[r2SCAN] Sc₃ZrAl₈(101̄1) surface in R3m, terminated by Sc over 3 Al, Sc, Al and Zr and, on the other side, terminated by Al over Sc, 3 Al and Zr: mean specific surface energy = 1.52 J m-2, mean surface stress (f_xx + f_yy)/2 (tension positive) = 1.6 N/m
[r2SCAN] ZrPt6Cu in P4/mmm: formation energy from the elements = -0.64 eV atom⁻¹
[r2SCAN] BaAu₂Ga₅ in Immm: NN Au–Ga separation = 2.50 angstrom, NN Ba–Au separation = 3.47 angstrom
[PET-MAD-S 1.6+D3(BJ) (machine-learned potential)] SrBi₂O₄ in C2/m: wavenumber of the lowest-lying optical phonon at the Brillouin zone centre (negative if imaginary) = 36.83 1/cm
[PBEsol+SOC] Fr₂AsOCl₄F in I4mm: computed energy gap = 2.05 eV
[r2SCAN] Mg₂Au₃Sn in P4/mmm, Sn-119 Mossbauer data: isomeric shift of Sn referred to CaSnO₃ or SnO₂ = 2.64 mm/s, quadrupole splitting ΔE_Q of Sn = 0.73 mm/s, zz component of the Sn electric-field-gradient tensor in its principal axis system = -8.82 ×10²¹ V/m², electric field gradient asymmetry η at the tin nucleus = 0.00
[r2SCAN] InAlAsSb in Pmm2, +1.2% uniaxial strain along [010]: wavenumber of the lowest-lying optical phonon at the Brillouin zone centre (negative if imaginary) = 37.51 1/cm
[PBEsol] RbNaPtH₂ in R3m: formation energy from the elements = -0.20 eV atom⁻¹
[r2SCAN] Sr2Zn(OH)6 in P21/c: average on-site harmonic force constant for strontium = 122 N/m, average on-site harmonic force constant for zinc = 148 N/m, average on-site harmonic force constant for oxygen = 335 N/m, average on-site harmonic force constant for hydrogen = 271 N/m
[r2SCAN+U] FeInF₆ in R3̄, T = 300 K: cubic anharmonic force as a percentage of the harmonic force at classical thermal displacements = 21, percentage contribution of four-phonon processes to the scattering of heat-carrying phonons = 13, percentage contribution of tunneling to thermal conductivity = 7
[r2SCAN] L21 SmAu₂In: interband ε_2 at 0.5 eV = 34, interband ε_2 at 0.75 eV = 56, interband ε_2 at 1 eV = 46, interband ε_2 at 1.25 eV = 38, interband ε_2 at 1.5 eV = 32, interband ε_2 at 2 eV = 10
[r2SCAN] AgSbSe2 in Pnma: atomic volume = 27.3 Å³ per atom
[revTPSS] SrAuAs in P6̄m2: DOS near E_F (about ±0.2 eV) = 0.250 states/eV per atom, average electron speed at the Fermi level = 3.911 10⁵ m/s
[r2SCAN] NaPdSnO4 in Imma: conduction-band effective mass = 1.30 mₑ
[optB86b-vdW] ZrMo₄VN₆ in R3, constrained to the ZrNb₄VN₆ lattice: computed energy gap = 0.00 eV
[r2SCAN] SrCaZn₂Si₂ in P3̄m1: elastic stiffness C11 = 151 GPa, elastic stiffness C12 = 22.1 GPa, elastic stiffness C13 = 30.5 GPa, elastic stiffness C33 = 73.4 GPa, elastic stiffness C44 = 40.3 GPa, elastic stiffness C14 = 3.5 GPa
[r2SCAN] YCu₄Al in Cmmm: elastic stiffness C44 = 52.0 GPa, elastic stiffness C55 = 63.1 GPa, elastic stiffness C66 = 50.7 GPa
[r2SCAN] CrNi₄Ru in C2/m: net spin moment = 0.00 μ_B/atom
[r2SCAN+rVV10] FrYbS₂ in R3̄m: ⟨V_Bader⟩(Fr) = 37.6 Å3, ⟨V_Bader⟩(Yb) = 14.7 Å3, ⟨V_Bader⟩(S) = 31.3 Å3
[r2SCAN+rVV10] SrCa5P4 in C2/m: conduction-band effective mass = 0.75 mₑ
[r2SCAN] NaYMgWO6 in P21, at 300 K: lattice contribution to the thermal conductivity = 4.5 W/(m·K), κ_L (isotopically pure) = 4.6 W/(m·K), κ_L at 100 nm grain size = 3.0 W/(m·K), lattice thermal diffusivity α_L = 1.6 mm²/s, C_V per unit volume = 2.78 MJ/(m³ K), anharmonic phonon linewidth as a percentage of phonon frequency (weighted by heat capacity) = 2.3
[r2SCAN+rVV10] silicon-nitrogen-oxygen glass (74 at.% Si, 17 at.% N and 9 at.% O, mass density 2.383 g cm⁻³) (remark: a learned potential made the glass): harmonic vibrational heat capacity per unit mass at 100 K = 0.266 J/(g K), harmonic vibrational heat capacity per unit mass at 150 K = 0.432 J/(g K), harmonic vibrational heat capacity per unit mass at 200 K = 0.561 J/(g K), harmonic vibrational heat capacity per unit mass at 250 K = 0.657 J/(g K), harmonic vibrational heat capacity per unit mass at 300 K = 0.729 J/(g K), harmonic vibrational heat capacity per unit mass at 400 K = 0.824 J/(g K)
[r2SCAN] Cs2Al2Si3O10 in Fdd2 (remark: without LO-TO splitting): highest Γ-point phonon frequency = 1101 1/cm
[HSE12] Cs₂SnBr₄I₂(100) surface in I4/mmm, 11.9 Å thick film: surface ionization energy = 7.23 eV